formula & space group & method & result \\
\hline
scandium manganese cobalt carbide ScMnCo2C & P4/mmm & PET-OMat-S (machine-learned potential) & unit cell volume 56.63 Å³; number of formula units Z 1 \\
CrVSiO4F & C2/c & DFT-r2SCAN & conventional cell volume 371.2 Å³; number of atoms in the cell 32 \\
thallium strontium uranium oxide Tl4SrU3O12 & Im-3m & DFT-r2SCAN & volume of the unit cell 672.4 Å³; number of formula units Z 2 \\
lanthanum manganese iridium germanide La2Mn3Ir3Ge4 & P2/m & MACE-MPA-0 (machine-learned potential) & unit cell volume 212.5 Å³; number of formula units Z 1 \\
intermetallic Y2ZnAl & P4/mmm & PET-OMAD-S (machine-learned potential) & cell volume 89.04 Å³; number of formula units Z 1; volume per atom 22.26 Å³ \\
LiAl7Si2N10 & P21 & DFT-r2SCAN & unit-cell volume 807.2 Å³; number of formula units Z 4; volume per atom 10.09 Å³ \\
intermetallic ScRuIn2 & Cmcm & DFT-r2SCAN & cell volume V 316.6 Å³; number of formula units Z 4 \\
Hf2InN & R-3m & DFT-PBEsol & cell volume (hexagonal axes) 197.2 Å³; number of atoms in the cell 12 \\
beta-quartz GeO2 & - & revTPSS & volume of the unit cell 146.9 Å³; number of formula units Z 3 \\
intermetallic NbAgNi4 & F-43m & DFT-HSE06 & conventional cell volume 297.2 Å³; number of formula units Z 4 \\
Cu3Au-type TiZn3 & - & DFT-r2SCAN & unit-cell volume (Z = 1) 58.33 Å³ \\
molybdenum ruthenium silicide MoRuSi & Pnma & DFT-r2SCAN & unit cell volume (Z = 4) 167.2 Å³ \\
intermetallic YCoZn4 & F-43m & DFT-HSE06 & unit cell volume 371.5 Å³; number of atoms in the cell 24 \\
silver indium aluminum telluride Ag2InAlTe4 & I-42m & HSE06+D3 & unit-cell volume (16 atoms) 490.9 Å³ \\
Hf2WCN2 & P3m1 & DFT-PBE & cell volume V 69.18 Å³; number of formula units Z 1 \\
AuCu3-type ScIn3 & Pm-3m & DFT (LDA) & cell volume V (Z = 1) 85.23 Å³; volume per atom 21.31 Å³ \\
scandium sulfide Sc3S4 & Cmmm & DFT-PBEsol & unit cell volume 268.2 Å³; number of atoms in the cell 14; volume per atom 19.16 Å³ \\
intermetallic TiV3Cr8 & P-4m2 & MACE-MPA-0 (machine-learned potential) & conventional cell volume 153.9 Å³; number of atoms in the cell 12 \\
intermetallic La8Co & Fm-3m & DFT-r2SCAN & cell volume V (36 atoms) 1302 Å³ \\
PbGe5C2 & P3m1 & GFN1-xTB (tight binding) & unit-cell volume 151.3 Å³; number of formula units Z 1; volume per atom 18.91 Å³ \\
L12 Mn3Ge & Pm-3m & DFT-PBEsol & unit-cell volume (Z = 1) 46.34 Å³ \\
Mg6Au2Pd & P-3m1 & DFT-PBEsol & unit cell volume 162.2 Å³; number of atoms in the cell 9 \\
intermetallic Hf2FeNi & P4/mmm & DFT-r2SCAN & conventional cell volume 63.12 Å³; number of formula units Z 1 \\
LiAgZnSnTe4 & I-4 & r2SCAN+rVV10 & unit cell volume 497.8 Å³; number of formula units Z 2; volume per atom 31.11 Å³ \\